Computed values

We ran HSE06 on WPt2Cu [P4/mmm] and found that its Debye temperature from elastic constants is 343.6 K.
We ran r2SCAN on orthorhombic TiW [Cmmm] and found that its formation energy relative to the convex hull is 68 meV atom⁻¹, its E_coh is 6.31 eV per atom and its density is 12.02 g/cm3.
When a (0001) slab of hexagonal SrNi3Ge2 [P6_3/mmc] (non-spin-polarized) is calculated with r2SCAN, the surface energy γ is 1.19 J/m^2.
When orthorhombic BaAg2GaSe4 [I222] is calculated with r²SCAN+rVV10, the reflectance at 450 nm is 26 %, the reflectance at 550 nm is 19 %, the reflectance at 633 nm is 18 % and the reflectance at 650 nm is 18 %.
When the (100) surface of FeSeS [P213] (no spin) is calculated with r²SCAN+rVV10, the surface energy γ is 1.31 J/m^2.
When V4MnRu5 [P4/mmm] is calculated with r2SCAN, the enthalpy of formation is -0.32 eV per atom.
When a silicon-site vacancy (V_Si) in 10H-SiC [P3m1] (Wyckoff 1b, x = 1/3, y = 2/3, z = 0.1, at the chemical potential limit most favourable to the defect) is calculated with r²SCAN with HSE06 band edges, the E_f(q = +2, E_F = E_VBM) is 3.03 eV, the E_f(q = +1, E_F = E_VBM) is 4.34 eV, the E_f(q = -1, E_F = E_VBM) is 8.16 eV, the E_f(q = -2, E_F = E_VBM) is 10.64 eV, the E_f(q = -3, E_F = E_VBM) is 13.63 eV and the E_f(q = -4, E_F = E_VBM) is 16.86 eV.
We ran r2SCAN on monoclinic BaAl2 [C2/m] and found that its unscreened Drude plasma energy is 3.17 eV, its lowest of the three principal unscreened plasma energies is 2.37 eV, its energy of the lowest plasmon mode is 10.61 eV, its opaque-surface solar absorptance α_sol is 50 %, its daylight transmittance of a 10 nm film is 25 % and its width of the hyperbolic region is 0.00 eV.
We ran r2SCAN on monoclinic La2(SO4)3 [C2/c] and found that its CBM effective mass is 23.00 m0.
When tetragonal Mg2RuPt9 [P4/mmm] is calculated with r2SCAN, the average volume of magnesium atoms by Bader partitioning is 4.9 Å3, the average volume of ruthenium atoms by Bader partitioning is 13.2 Å3 and the average volume of platinum atoms by Bader partitioning is 17.6 Å3.
When a random substitutional alloy of Sc0.25V0.75Ni2Sn [Fm-3m] is calculated with r2SCAN, the mixing energy is -14.5 meV atom⁻¹, the regular solution parameter Ω is -0.310 eV per shared site, the density is 8.49 g/cm3 and the relative volume deviation from Vegard's law is 0.0 %.
When YNi2B2 [Fddd] (+2% uniaxial strain along [001]) is calculated with PET-MAD-S 1.6 (machine-learned potential) (remark: doubtful: it relaxed to a cell whose proportions differ from the given one's by over 8%), the V/N is 12.3 A^3/atom.
When monoclinic Tl2NdPmSe4 [P2/m] is calculated with r²SCAN+rVV10 (remark: 4f levels left out), the formation energy relative to the convex hull is 0.0 meV atom⁻¹, the density is 6.98 g/cm3 and the formation enthalpy with spin-orbit coupling is -1.555 eV per atom.
We ran r2SCAN on trigonal LiAgSiF6 [P-31c] and found that its in-plane (ab) electron effective mass is 0.70 m0 and its electron mass parallel to the c-axis is 0.61 m0.
We ran r2SCAN on orthorhombic Li2MgGeO4 [Pmn2_1] and found that its V_zz(Li) is -0.051 ×10²¹ V/m², its Li quadrupolar asymmetry parameter η_Q is 0.10, its absolute value of eQV_zz/h at the lithium nucleus is 0.049 MHz, its highest ν_NQR(Li) is 0.025 MHz, its V_zz(Mg) is -1.01 ×10²¹ V/m² and its Mg quadrupolar asymmetry parameter η_Q is 0.44.
When monoclinic Y2CoF8 [C2/m] is calculated with HSE06, the largest absolute integrated magnetization in any Co atomic sphere is 2.61 μ_B.
We ran r²SCAN with spin–orbit coupling on CB electrons in orthorhombic Sr2GeO4 [Fddd] and found that its S at carrier concentration 1e+18 cm⁻³ and T = 600 K is -469 μV/K, its S at carrier concentration 1e+19 cm⁻³ and T = 600 K is -274 μV/K and its S at carrier concentration 1e+20 cm⁻³ and T = 600 K is -107 μV/K.
We ran r2SCAN on rhombohedral Y3Ni8Cu [R3m] and found that its avg. Bader charge (Y) is 1.55 e, its avg. Bader charge (Ni) is -0.56 e and its avg. Bader charge (Cu) is -0.21 e.
We ran r²SCAN with HSE06 band edges on a promethium-for-lithium substitution (Pm_Li) in orthorhombic Li6NBr3 [Ibca] (16f (0.18, 0.14, 0.69), growth conditions giving the lowest defect formation energy) and found that its energy of defect formation with the Fermi level at the gap centre is 1.40 eV.
When CaCd2 [Imma] is calculated with r2SCAN, the enthalpy of formation is -0.37 eV per atom.
We ran r2SCAN on CoGa3 on InAlAs2(001) and found that its interfacial energy γ is 0.79 J/m^2.
We ran r²SCAN+rVV10 on tetragonal BaPtAs [I4_1md] and found that its enthalpy of formation is -1.11 eV per atom.
We ran the RPA on formation and cohesion (on r²SCAN's orbitals) on CaIn2 [Fd-3m] and found that its RPA atomization energy per atom is 2.51 eV per atom.
When a (110) slab of monoclinic Pt3Ge [C2/m] (top layer Pt, then Pt2Ge) is calculated with r2SCAN, the work function φ is 5.33 eV.